Calculated properties

With r2SCAN meta-GGA, we obtain for ScVO4 (P21/c) a magnetic moment per formula unit of 0.00 μB.

With r²SCAN+rVV10, we obtain for K4In13Bi10 (I-43m) a total magnetic moment of 0.00 μB per formula unit.

Calculations on GaSe (Pnnm) with r2SCAN meta-GGA yield a magnetic moment per formula unit of 0.00 μB.

With HISS, we obtain for Cs2NiCl5 (P4/mmm) a total magnetic moment of 0.00 μB/formula unit.

With r2SCAN meta-GGA, we obtain for HfNbB4 (Immm) a total magnetic moment per formula unit of 0.00 μB.

With LAK, we obtain for MoMn (Cmmm) (remark: doubtful; another spin order may be lower) a magnetic moment of 2.32 μB/formula unit.

Calculations on NiSbTe (P213) with r2SCAN meta-GGA yield a total magnetic moment per formula unit of 0.00 μB.

Calculations on ReMoS2Se2 (P-6m2) with r2SCAN meta-GGA (remark: another spin order may be lower) yield a net moment m per formula unit of 0.73 Bohr magnetons.

With r2SCAN meta-GGA, we obtain for Cd2ZnSe2S (Cmc21) a total magnetic moment of 0.00 μB/formula unit.

Calculations on AgMnVO5 (Pmn21) with r2SCAN meta-GGA (remark: another spin order may be lower) yield a magnetic moment per formula unit of 3.00 μB.

Calculations on V6ReIr (Pm-3) with r2SCAN meta-GGA yield a total spin moment per formula unit of 0.00 μB.

With r²SCAN+rVV10, we obtain for Ba2Se2S (Cc) a net magnetic moment of 0.00 μB/formula unit.

With r2SCAN meta-GGA, we obtain for PrRh2Sn4 (Pnma) (remark: 4f moments left out) a total magnetic moment of 0.00 μB per formula unit.

Calculations on Li3Cr4O8 (P1) with r²SCAN+U yield a net magnetic moment of 5.00 μB per formula unit.

Calculations on Ca2AuIn (Cmcm) with r2SCAN meta-GGA yield a magnetic moment per formula unit of 0.00 μB.

With PBE0, we obtain for Na2HfF6 (P-31m) a total spin moment of 0.00 μB per formula unit.

Calculations on Al9O12(NO2)F2 (P1) with r²SCAN+rVV10 yield a total magnetic moment of 0.00 μB/formula unit.

Calculations on Li3ReN3 (P21/c) with r2SCAN meta-GGA yield a magnetic moment of 0.00 μB/formula unit.

Calculations on Ba2NiWO6 (Fm-3m) with r²SCAN+D4 (remark: in its own antiferromagnetic order) yield a total magnetic moment of 0.00 μB per formula unit.

With r2SCAN meta-GGA, we obtain for Cs2Na2PbTe4 (P42/mcm) a magnetic moment of 0.00 μB/formula unit.

With GGA-PBE, we obtain for AgGaSe2 (R-3m) a magnetic moment of 0.00 μB/formula unit.

With GGA-PBE, we obtain for CaZnSbF (P4/nmm) a total spin moment per formula unit of 0.00 μB.

Calculations on La4FeSb2Se10 (Pbcm) with HSE06+D3 (remark: D3 may have made this false; in its own antiferromagnetic order) yield a total spin moment of 0.00 μB/formula unit.

Calculations on La5Mo4O16 (P1) with r²SCAN+U yield a net moment of 3.0 μB/formula unit.

Calculations on Ca12PtV7O32 (P1) with r2SCAN meta-GGA (remark: the magnetic order is undecided) yield a magnetic moment of 1.00 μB per formula unit.

With r²SCAN+rVV10, we obtain for AgCuIn2Te2Se2 (C2) a magnetic moment of 0.00 μB per formula unit.

Calculations on suolunite (Ca2Si2O5(OH)2·H2O) with r2SCAN meta-GGA yield a net moment per formula unit of 0.00 μB.

With r²SCAN+rVV10, we obtain for TiS (P-6m2) a magnetic moment of 0.00 μB per formula unit.

With r2SCAN meta-GGA, we obtain for Ta5N6 (P63/mcm) a total magnetic moment of 0.00 μB per formula unit.

With r2SCAN meta-GGA, we obtain for CsTaS4 (Cm) a magnetic moment of 0.00 μB per formula unit.

Calculations on DySnO (P4/nmm) with WC (remark: not the ground state) yield a net magnetic moment of 4.87 μB/formula unit.

Calculations on Pr3CuSi2 (Pnma) with r2SCAN meta-GGA (remark: 4f moments left out) yield a total magnetic moment per formula unit of 1.82 μB.